| compound | space group | theory | total magnetic moment without the 4f contribution [μB per formula unit] |
|---|---|---|---|
| FeErC2 | Amm2 | r2SCAN meta-GGA | 0.00 |
| CsCl-type CdDy | - | r2SCAN meta-GGA | 0.00 |